Calculated properties

barite (BaO₄S), lithium interstitial, at the defect's most favorable μ limit
functional: r²SCAN with HSE06 band edges
remark: further charges may be stable
energy of formation for net charge +1 with the electron chemical potential at the VBM: -3.26 eV

AcN₆W₂Y (No. 15)
functional: r²SCAN shifted to the HSE06 gap
direct optical absorption onset E_onset at 1 μm⁻¹: 3.53 eV
calculated absorption onset relative to the band gap: 0.21 eV
direct optical absorption onset E_onset at 10 μm⁻¹: 3.68 eV
589 nm absorption coefficient due to k-conserving transitions: 0.00 per μm
photovoltaic efficiency limit of a 0.5 μm film from direct optical transitions: 1.1 %

V3Mo5 (P4/mmm)
functional: r2SCAN
C11: 443 GPa
C12: 146 GPa
C13: 152 GPa
C33: 438 GPa
C44: 65.0 GPa
C66: 70.7 GPa

Ge₂PdSr (No. 63)
functional: r2SCAN
interband ε2 at 0.5 eV: 44
interband ε2 at 0.75 eV: 34
interband ε2 at 1 eV: 20
interband ε2 at 1.25 eV: 15
interband ε2 at 1.5 eV: 12
interband ε2 at 2 eV: 9.8

FrMgSb (P4/nmm)
functional: r²SCAN+rVV10
density of states effective mass for electrons: 0.39 m_0
effective density of states in the conduction band at room temperature: 6.2e+18 per cm³
energy separation to the next conduction band: 0.31 eV
effective mass of holes: 0.65 m_0
hole DOS mass mdh: 1.8 m_0
effective density of states for holes at room temperature: 6e+19 per cm³

Ba₂Bi₃O₁₂SnSr₂ (No. 146)
functional: r²SCAN+rVV10
formation energy per atom: -2.15 eV per atom

Ca₂GeOSr (No. 123)
functional: r2SCAN
absorption cross section per unit volume of a small sphere in water from 400 to 700 nm: 12 μm²/μm³
absorption cross section per unit volume of a small sphere in water from 700 to 1350 nm: 4.2 μm²/μm³

Co₄FeGa (No. 12)
functional: r2SCAN
site magnetic moment (max.): 3.01 μ_B
saturation magnetization: 1.68 T
absolute value of the spin polarization at EF: 57 %
ferromagnetic stabilization energy relative to the lowest competing magnetic order: 51 meV per magnetic atom

CaAc2NpO6 (P21/c)
functional: r²SCAN+U
local magnetic moment on Np: 2.60 μ_B

chalcopyrite AlCuS₂
functional: a thermal average over PBEsol's bands (fitted to HSE06's, with spin-orbit coupling)
hole conductivity effective mass (HSE06 bands): 1.289 m_0

FeO₆PbTe₂ (No. 15)
functional: r²SCAN+U+rVV10 shifted to the HSE06 gap
n(0): 2.11
electronic contribution to the dielectric constant: 4.45
refractive index at 589 nm: 2.20
birefringence Δn at long wavelengths: 0.087
birefringence value (Δn) at λ = 589 nm: 0.090
direct optical absorption onset E_onset at 1 μm⁻¹: 2.70 eV

Ir₂RhZr₃ (No. 71)
functional: r2SCAN
mean net atomic charge of Zr from Bader analysis: 1.71 e
mean net atomic charge of Rh from Bader analysis: -1.16 e
mean net atomic charge of Ir from Bader analysis: -1.98 e

PaSe₄Sr₂ (No. 55)
functional: r²SCAN+rVV10
Vzz(Sr): 3.57 ×10²¹ V/m²
(Vxx − Vyy)/Vzz at the Sr site: 0.70
magnitude of the Sr quadrupole coupling constant: 26.3 MHz
frequency of the uppermost Sr NQR line: 4.21 MHz

Hf4Ni3Ir (Pm)
functional: r2SCAN
ħω_p: 3.06 eV
rms Fermi velocity ⟨v_F²⟩^(1/2): 3.11 ×10⁵ m/s
interconnect figure of merit ρλ: 17.5 ×10⁻¹⁶ Ω m²
smallest intraband plasma frequency: 2.97 eV
largest principal plasma frequency: 3.20 eV
ρλ along the most favorable axis: 16.1 ×10⁻¹⁶ Ω m²

Cs₄ErHo₃Se₈ (No. 166)
functional: r²SCAN+rVV10
electron effective mass in the ab plane: 0.42 m_0
me*[001]: 0.55 m_0

FeRh₃V₂ (No. 65)
functional: r²SCAN+SOC
orbital magnetic moment of vanadium with spins along the b axis: -0.016 μ_B
orbital moment μL of V for spins parallel to the c axis: -0.008 μ_B

Sc5Pd4Ga (P4/mmm)
functional: r2SCAN
Fermi-level density of states: 0.60 per eV per atom

Fe₂NbPd₉ (No. 123)
functional: r2SCAN
volume per atom: 14.7 A^3/atom

orthorhombic SiSr₂, aluminum replacing silicon
functional: r²SCAN with HSE06 band edges
PL FWHM (300 K, hole capture, initial charge -1): 0.23 eV

La2NiO4 (I4/mmm)
functional: PBEsol
formation energy per atom: -2.68 eV per atom

Ca₂Cu₁₅Ga₂ (No. 166)
functional: r2SCAN
minimum Cu–Cu interatomic distance: 2.45 Å
minimum Ga–Ga interatomic distance: 2.54 Å
shortest Ca–Cu distance: 3.01 Å

GeSc₅Te₄ (No. 87)
functional: r²SCAN+rVV10
W_adh with MgO(001) (DFT, r²SCAN+rVV10): 0.53 J m-2
excess energy per unit area of the interface with MgO(001) (r²SCAN with rVV10 nonlocal correlation): 1.33 J m-2
Wad/W_coh with MgO(001) (r²SCAN+rVV10): 0.45

Ni9SnSi2 (P4/mmm)
functional: r2SCAN
C11: 319 GPa
C12: 169 GPa
C13: 168 GPa
C33: 317 GPa
C44: 128 GPa
C66: 129 GPa

GaI₆O₁₈Rb₂ (No. 148)
functional: HSE06
calculated bandgap Eg for a single spin orientation: 4.76 eV